DFT results

Within PET-OMat-S (machine-learned potential), LuKO2 in R3m, no. 160 is found to have a unit cell volume (hexagonal axes) of 186.7 Å³ and a number of atoms in the cell of 12. Within r2SCAN+U, α-Fe2O3 in R-3c is found to have a unit cell volume (hexagonal axes) of 304.2 Å³ and a number of atoms in the cell of 30. Zr2N in P-3m1, no. 164 was studied in PBEsol, where its unit cell volume (Z = 1) equals 47.89 Å³ and its volume per atom equals 15.96 Å³. Li2Ti in P63/mmc, no. 194 was studied in SevenNet-0 (machine-learned potential), where its unit cell volume equals 191.8 Å³ and its number of formula units Z equals 4. Within HSEsol, Zr2Cu3KO6 in C2/m, no. 12 is found to have a unit cell volume of 345.6 Å³ and a number of atoms in the cell of 24. Tc4Mo3Zr in Im-3m, no. 229 was studied in r2SCAN, where its unit cell volume equals 249.0 Å³, its number of formula units Z equals 2 and its volume per atom equals 15.56 Å³. Ge3SiO8 in Cmmm was studied in r2SCAN, where its unit cell volume equals 213.8 Å³ and its number of atoms in the cell equals 24. CeKCsF6 in P-31c, no. 163 was studied in r2SCAN, where its unit cell volume equals 441.0 Å³, its number of formula units Z equals 2 and its volume per atom equals 24.50 Å³. Within PBE, InSc3N4 in P4/mmm, no. 123 is found to have a unit cell volume (8 atoms) of 95.17 Å³ and a volume per atom of 11.90 Å³. Within SevenNet-l3i5 (machine-learned potential), In2Al2PAs3 in Amm2, no. 38 is found to have a unit cell volume of 410.7 Å³, a number of formula units Z of 2 and a volume per atom of 25.67 Å³. Within AM05, AgRuMgSi in F-43m, no. 216 is found to have a unit cell volume of 228.3 Å³ and a number of atoms in the cell of 16. Within SevenNet-0 (machine-learned potential), TiHfO4 in P-4m2, no. 115 is found to have a unit cell volume (6 atoms) of 64.02 Å³. InAl4Sb2As3 in I-4m2 was studied in r2SCANh+SOC, where its unit cell volume equals 526.2 Å³ and its number of formula units Z equals 2. GaIn3P2As2 in C2, no. 5 was studied in r2SCAN, where its unit cell volume equals 820.3 Å³, its number of atoms in the cell equals 32 and its volume per atom equals 25.63 Å³. Within r2SCAN, Cr5KS8 in C2/m, no. 12 is found to have a unit cell volume (28 atoms) of 519.4 Å³. chalcanthite (CuSO4·5H2O) was studied in BEEF-vdW, where its unit cell volume equals 392.7 Å³ and its number of atoms in the cell equals 42. Within r2SCAN, RhCoAs2 in P21/m, no. 11 is found to have a unit cell volume (8 atoms) of 115.0 Å³. Within mBEEF, BiGa2Sb in P-4m2, no. 115 (remark: doubtful: the cell isn't fully relaxed) is found to have a unit cell volume of 121.8 Å³ and a number of formula units Z of 1. Within PET-OMAD-S (machine-learned potential), PbSnMo2O8 in P21, no. 4 is found to have a unit cell volume of 391.3 Å³, a number of formula units Z of 2 and a volume per atom of 16.30 Å³. GeZrO4 in P-4m2 was studied in rigid-ion Morse (force field), where its unit cell volume (Z = 1) equals 65.35 Å³ and its volume per atom equals 10.89 Å³. Mg3Cd3S2Se4 in P3m1, no. 156 was studied in HSE06, where its unit cell volume (12 atoms) equals 316.9 Å³. Within PW91, Co in Fm-3m is found to have a unit cell volume of 43.91 Å³ and a number of atoms in the cell of 4. cubic TiH2 was studied in CHGNet 0.3.0 (machine-learned potential), where its unit cell volume (Z = 4) equals 86.23 Å³. TiZrHf2O8 in C222, no. 21 was studied in PET-OMat-S (machine-learned potential), where its unit cell volume (24 atoms) equals 327.6 Å³.